* romarchite (SnO), K–Ga complex (K<sub>Sn</sub>–Ga<sub>Sn</sub>): HSE06 total magnetic moment in charge state 0 0 μB, total magnetic moment in charge state -2 0 μB
* HfTi2AlN [Cmcm]: r2SCAN electronic density of states at the Fermi level N(E<sub>F</sub>) 0.45 per eV per atom
* Sn<sub>8</sub>FePb<sub>23</sub>Te<sub>32</sub> [Cm]: r2SCAN+rVV10 mass density 7.64 g/cm3, energy relative to competing phases 20 meV/atom, crystal binding energy relative to isolated atoms 3.28 eV per atom, N(E<sub>F</sub>) 0.00 per eV per atom
* YbCs<sub>2</sub>Cl<sub>4</sub> [I4/mmm]: r2SCAN+rVV10 electron band mass 0.43 mₑ
* R-3m PdCoO2(01-12) on Fm-3m NaCl(110), fit 3: r2SCAN+rVV10 with HSE06 band edges (remark: this method failed a lab check: a barrier's change between two metals on one substrate) barrier height Φ<sub>Bn</sub> 3.28 eV, barrier height Φ<sub>Bp</sub> 3.40 eV
* cubic VN, dilute Al impurity: r2SCAN (remark: it replaces V; with a chemical potential of -1.42 eV for the replaced atom) solution energy relative to the elemental solute -1.58 eV
* Zn<sub>4</sub>MgSe<sub>5</sub> [R3m]: PBEsol (remark: without LO-TO splitting) highest optical phonon frequency at Γ 322 1/cm
* MnLaOTe<sub>2</sub> [C2/m]: r2SCAN first moment of the normalized lanthanum partial phonon density of states 113 1/cm, first moment of the normalized manganese partial phonon density of states 159 1/cm, first moment of the normalized oxygen partial phonon density of states 320 1/cm, first moment of the normalized tellurium partial phonon density of states 94 1/cm
* MgZr2Ir3 [P4/mmm]: r2SCAN real part of the dielectric function at 633 nm 0.67, imaginary permittivity ε″ at 633 nm 23
* PuZnKSe<sub>3</sub> [Cmcm]: r2SCAN+rVV10 depth of the other spin channel's band edge below the valence band maximum 1.26 eV, energy of the other spin channel's band edge above the conduction band minimum 1.00 eV
* rocksalt MgSe [Fm-3m], 300 K: r2SCAN third- to second-order force ratio F<sub>3</sub>/F<sub>2</sub> in percent at classical thermal displacements 20, percent of heat-carrying phonon scattering due to four-phonon processes 21, percentage contribution of tunneling to thermal conductivity 1
* SrMgF4 [I41/a]: r2SCAN energy separation between the two highest valence bands 0.00 eV
* BAsO<sub>3</sub> [P-1]: r2SCAN+rVV10 magnitude of C<sub>Q</sub>(As) 215 MHz, highest zero-field quadrupole resonance frequency of the As nuclei 108 MHz
* V<sub>2</sub>SrO<sub>6</sub> [Pbcn]: HSE06 computed E<sub>g</sub> (direct) 3.53 eV
* Ba<sub>2</sub>GeO<sub>4</sub> [P2<sub>1</sub>/c], substitutional Sb impurity at the Ge site: r2SCAN with HSE06 band edges ZPL energy for hole capture by the -1 charge state 3.24 eV, lattice relaxation energy for hole capture by the -1 charge state 1.83 eV, emission maximum assuming radiative hole capture by a center of charge -1 1.41 eV, photoluminescence linewidth at 300 K for recombination of a valence-band hole with the defect in charge state -1 0.75 eV
* Pd<sub>4</sub>NiV [C2/m]: r2SCAN principal component of the electric field gradient at the vanadium site -1.50 ×10²¹ V/m², (V<sub>xx</sub> − V<sub>yy</sub>)/V<sub>zz</sub> at the V site 0.72, magnitude of C<sub>Q</sub>(V) 1.89 MHz, highest zero-field quadrupole resonance frequency of the V nuclei 0.383 MHz, principal component of the electric field gradient at the nickel site -2.35 ×10²¹ V/m², (V<sub>xx</sub> − V<sub>yy</sub>)/V<sub>zz</sub> at the Ni site 0.02